formula, space group, method, result
ZnHgS2, No. 186, r2SCAN+SOC, conventional cell volume 179.8 Å³; number of formula units Z 2
IrCu2, P-3m1, PBEsol, cell volume (Z = 1) 37.61 Å³
Pt2GeSi, P4mm, PBEsol, cell volume 60.17 Å³; number of formula units Z 1
PtSb2S4, No. 12, r2SCAN+rVV10, volume of the unit cell (14 atoms) 352.1 Å³
Mn4WTi, No. 164, HSE06, volume of the unit cell (12 atoms) 144.1 Å³
Pb3GeSSe3, No. 8, PBEsol, unit cell volume (Z = 2) 419.0 Å³
RhFeZr2, No. 225, PBEsol, conventional cell volume (16 atoms) 262.8 Å³
Sb3TeS2, P-3m1, rev-vdW-DF2, unit cell volume 332.1 Å³; number of formula units Z 2
LaAuTe2, Pc, PBEsol, conventional cell volume 286.8 Å³; number of formula units Z 2; volume per atom 35.85 Å³
SnSr2BaSe4, No. 74, r2SCAN+rVV10, unit-cell volume 997.1 Å³; number of formula units Z 4
Ta2CB, No. 164, HSE06, unit cell volume 98.20 Å³; number of formula units Z 2
GeTaCSn, No. 160, rVV10, unit-cell volume (hexagonal axes) 248.2 Å³; number of atoms in the cell 12